DFT results

Calculations on YH2F (P4/mmm, no. 123) with vdW-DF-C09 yield a unit cell volume (4 atoms) of 77.26 Å³ and a volume per atom of 19.32 Å³.
Calculations on CeCoZn (Pnma) with r²SCAN yield a unit-cell volume (Z = 4) of 208.3 Å³ and a volume per atom of 17.36 Å³.
With PET-OMat-S (machine-learned potential), we obtain for ilmenite-type ZnSiO3 (R-3) a conventional cell volume (hexagonal axes) of 280.3 Å³ and a number of atoms in the cell of 30.
With PBE, we obtain for Ta2RuPd2 (Immm, no. 71) a cell volume V of 160.1 Å³ and a number of formula units Z of 2.
With PBEsol, we obtain for Bi2O2Se (I4/mmm, no. 139) a volume of the conventional unit cell of 181.9 Å³ and a number of atoms in the cell of 10.
Calculations on HgMoO4 (C2/c, no. 15) with PBEsol yield a unit cell volume (24 atoms) of 326.8 Å³.
Calculations on BaSrSn2Se3S (P21) with r²SCAN yield a conventional cell volume of 504.2 Å³ and a number of formula units Z of 2.
Calculations on ZrAuAl (F-43m, no. 216) with N12 yield a cell volume of 243.1 Å³ and a number of formula units Z of 4.
With r2SCAN+rVV10, we obtain for antiperovskite La3InN (Pm-3m) a unit cell volume of 134.3 Å³, a number of formula units Z of 1 and a volume per atom of 26.85 Å³.
With PBEsol, we obtain for B2 TiOs a volume of the unit cell (Z = 1) of 28.68 Å³.
Calculations on La2ScAlO6 (R-3) with LAK yield a unit cell volume (hexagonal axes) of 371.7 Å³ and a number of atoms in the cell of 30.
With PBEsol, we obtain for LiCuGa2Se2S2 (C2) a cell volume of 325.9 Å³, a number of formula units Z of 2 and a volume per atom of 20.37 Å³.
Calculations on C4H6N2Te3 (P2_1/c, no. 14) with rVV10 yield a cell volume of 1866 Å³ and a number of atoms in the cell of 120.
Calculations on spinel MnSc2Se4 with r2SCAN+rVV10 yield a unit cell volume (56 atoms) of 1357 Å³.
Calculations on Ge2BiSbS5 (Cm) with PBEsol yield a unit cell volume of 414.9 Å³ and a number of formula units Z of 2.
Calculations on Mg4ZnCdO6 (C2, no. 5) with r²SCAN yield a volume of the unit cell of 241.5 Å³ and a number of formula units Z of 2.
Calculations on CdTl2Cl2 (I4/mmm, no. 139) with PET-MAD-S 1.6 (machine-learned potential) yield a cell volume V (10 atoms) of 365.4 Å³ and a volume per atom of 36.54 Å³.
With r²SCAN, we obtain for BaPt2In3 (C2/m) a unit-cell volume (36 atoms) of 865.4 Å³.
With PBEsol+D3, we obtain for LiF (P63/mmc) a unit cell volume (Z = 2) of 37.20 Å³.
Calculations on Li2MnN (P6/mmm, no. 191) with r²SCAN yield a cell volume (Z = 1) of 44.88 Å³ and a volume per atom of 11.22 Å³.
Calculations on MgZn4S5 (I-4, no. 82) with r2SCAN+rVV10 yield a volume of the conventional unit cell of 398.8 Å³ and a number of atoms in the cell of 20.
With r²SCAN, we obtain for Na3Ta3O6(BO3)2 (P-62m) a unit cell volume of 252.2 Å³ and a number of formula units Z of 1.
With MACE-MPA-0 (machine-learned potential), we obtain for GaAl3As2PSb (Pm, no. 6) a conventional cell volume of 193.2 Å³ and a number of formula units Z of 1.
Calculations on Mo2FeAl8 (C2/m, no. 12) with r²SCAN yield a conventional cell volume (22 atoms) of 321.9 Å³ and a volume per atom of 14.63 Å³.